Simulation summary

Crystal; Symmetry; Case; Functional; Remark; Result; measured
beta-FeNaO2; -; transition: Néel; PBE force theorem, Monte Carlo; -; T_N (magnetic force theorem) 1473 K; Néel temperature = 723 K (β, weak ferromagnetism sets in at same temperature)
rock-salt AgCl; Fm-3m; -; PBE; -; "G_H 7.07 GPa; Hill Young's modulus E_H 20.09 GPa; c11 54.50 GPa; c12 37.25 GPa; c44 6.18 GPa; Poisson's ratio (Voigt–Reuss–Hill average) 0.422"; shear modulus = 8.1 GPa (rocksalt), Young's modulus = 20 GPa, C11 = 60.1 GPa (NaCl type, single crystal, 298 K), C12 = 36.4 GPa (rock-salt, single crystal, 300 K), C44 = 6.25 GPa (single crystal, 293 K, ultrasonic), Poisson's ratio = 0.41 (cerargyrite)
tetragonal PdCdK2F6; P4/mmm; -; r²SCAN; -; net spin moment 0.00 μ_B/atom; -
Sc3CdO; Pm-3m; -; r²SCAN; -; room-temperature resistivity 23.6 μΩ·cm; -
monoclinic BiSb; P21/m; periodic 4/4 multilayer; PET-MAD-S 1.6 (machine-learned potential); -; volume 34.3 Å^3/atom; -
AlAs; -; under uniaxial strain of +1.6% in the [001] direction, other dimensions fixed; PBEsol; -; "energy difference ΔE with respect to the unstrained lattice 1.893 meV/atom; uniaxial tensile stress (negative in compression) 1.706 GPa"; -
monoclinic FeCoRb2O4; Pc; element: Co; PBEsol+U+V (U and V by linear response); -; E_g (PBEsol+U+V) 2.86 eV; -
orthorhombic Li3SbS4; Pmn21; -; G0W0 from r²SCAN; -; "minimum direct G0W0 band gap (r2SCAN starting point) 4.26 eV; ΔE_g (direct minus fundamental, G0W0 from r²SCAN) 0.03 eV"; -
tetragonal PtRbSi; P4/nmm; -; vdW-DF3-opt2; -; net spin moment 0.00 μ_B/atom; -
tetragonal PdRu; P4/mmm; -; PW91; doubtful: it includes the strain energy of another functional's geometry; mixing energy relative to Pd and Ru in the Fm-3m structure 204.7 meV/atom; -
trigonal Sn2Ge2S4Se3Te; P3m1; periodic 4/4 multilayer; LDA; -; volume 22.0 Å^3/atom; -
K2HfAs6O12; R-3; -; HSE06; -; "calculated smallest direct gap 4.67 eV; calculated energy gap including spin-orbit interaction 4.50 eV"; -
rhombohedral ULuO4; R-3m; -; r²SCAN+rVV10; -; volume 12.4 Å^3/atom; -
tetragonal InPt4TiSi; P4/mmm; -; r²SCAN; -; "ρ 14.37 g/cm^3; cohesion energy 5.59 eV/atom; Fermi-level density of states 0.52 per eV per atom"; -
rhombohedral Ti3Mn2MgO8; R-3m; -; r²SCAN; -; net spin moment 0.00 μ_B/atom; -
tetragonal SrLiH2I; P4/nmm; -; r²SCAN; -; "ρ 3.39 g/cm^3; cohesion energy 2.77 eV/atom"; -
Heusler ScNi2Sn; Fm-3m; -; r²SCAN; -; "ρ 7.80 g/cm^3; formation energy with respect to competing phases 4 meV/atom; cohesion energy 4.68 eV/atom; Fermi-level density of states 0.57 per eV per atom"; -
hexagonal Co3Mn2Y; P6/mmm; -; r²SCAN; -; "ρ 6.96 g/cm^3; cohesion energy 4.21 eV/atom; Fermi-level density of states 0.63 per eV per atom"; -
tetragonal Al6WZr; P4/mmm; -; r²SCAN; -; frequency of the lowest Γ-point optical mode (negative values denote imaginary frequencies) 124.8 cm-1; -
triclinic AgC4N3; P-1; -; r²SCAN+D4; -; exfoliation energy normalised by in-plane area 19.3 meV/Å^2; -
monoclinic PdTeO3; C2/m; -; r²SCAN, of the electrons alone; -; "n_max − n_min 0.340; n 2.395"; -
trigonal Fe2AgNaO4; P-3m1; -; r²SCAN+U; -; "ρ 5.51 g/cm^3; formation energy with respect to competing phases -1 meV/atom"; -
4H polytype of SiC containing 10^18.1 Al atoms/cm³ and 10^19.8 Ge atoms/cm³ as dopants after growth at 1525 °C in a 10^0 bar hydrogen ambient with anion share 1; -; -; VASP (PBEsol with hybrid band edges); hydrogen from H2 or its compound with the anion, whichever gives it the lower chemical potential; "log₁₀ of the hole density in cm⁻³ 16.04; compensating charge density (log10 of the value in cm⁻³) 14.05; dopant supersaturation -0.107 eV"; -
trigonal SrGe2Cl4; P-3m1; -; HSEsol; -; "calculated smallest direct gap 0.59 eV; ρ 2.81 g/cm^3; formation energy with respect to competing phases 81 meV/atom"; -